Simulation summary

Formula & Space group & System & Theory & Remark & Result \\
\hline
A-La2O3 & - & N_O-Y_La associate & PBE0 & - & transition level above valence band (0/-1) 2.76 eV \\
alpha-W2La2O9 & - & O_i & r2SCAN with HSE06 band edges & - & transition level above valence band (0/-2) 2.23 eV; transition level below conduction band (0/-2) 2.25 eV \\
double perovskite NbInBa2O6 & - & V_Ba & r2SCAN with HSE06 band edges & further charges may be stable & transition level above valence band (+2/-1) 0.50 eV; transition level below conduction band (+2/-1) 4.62 eV; transition level above valence band (-1/-2) 0.72 eV; transition level below conduction band (-1/-2) 4.40 eV \\
ZrSiO4 & I4_1/amd & N_O-Y_Zr associate & r²SCAN & the host may rearrange around N_O–Y_Zr(+1) & transition level above valence band (+1/0) 0.51 eV \\
CaInF5 & C2/c & Ca on In's site & r2SCAN with HSE06 band edges & further charges may be stable & transition level above valence band (0/-1) 3.30 eV; transition level below conduction band (0/-1) 4.07 eV \\
monoclinic HfO2 & P2_1/c & In_Hf-Mg_Hf associate & PBE0 & - & transition level above valence band (-1/-3) 2.13 eV \\
Cu2ZnSiS4 & Pc & S vacancy, site 2a at 0.62 0.14 0.99 & r2SCAN with HSE06 band edges & - & transition level above valence band (+2/0) 0.49 eV; transition level below conduction band (+2/0) 2.57 eV; transition level above valence band (0/-1) 2.02 eV; transition level below conduction band (0/-1) 1.04 eV; transition level above valence band (-1/-2) 2.36 eV; transition level below conduction band (-1/-2) 0.69 eV \\
SiSeS & Cmmm & N_Se & r2SCAN+rVV10 with HSE06 band edges & further charges may be stable & transition level above valence band (0/-1) 1.03 eV; transition level below conduction band (0/-1) 2.01 eV \\